Computed values

Within r2SCAN, BaAu2(AsO4)2 (space group P-1) is found to have a net magnetic moment of 0.00 μB per formula unit.

Ta2Co3Ir3 (space group Im-3m) was studied in r2SCAN, where its total magnetic moment equals 2.66 μB/formula unit.